* Li2Sc2SiS6 in Cc: MACE-MPA-0+D3(BJ) (machine-learned potential) (remark: doubtful: it relaxed to a cell whose proportions differ from the given one's by over 8%) cell volume V 885.0 Å³, number of formula units Z 4